Formula & Space group & Functional & p-type doping limit above the VBM [eV] & n-type doping limit below the CBM [eV] \\
\hline
Sr2AlGeP & P21/m, No. 11 & r2SCAN+rVV10 with HSE06 band edges & -0.10 & -0.67 \\
half-Heusler DyPtSb & - & r2SCAN with HSE06 band edges & -1.41 & -0.58 \\
Sr2GeO4 & P21/c, No. 14 & r2SCAN with HSE06 band edges & 1.19 & 0.79 \\
1T-SnSe2 & P-3m1, No. 164 & r2SCAN+rVV10 with HSE06 band edges & 0.34 & -0.97 \\
ordered CdSe0.5S0.5 & P-4m2, No. 115 & r2SCAN+rVV10 with HSE06 band edges & -0.16 & -0.92 \\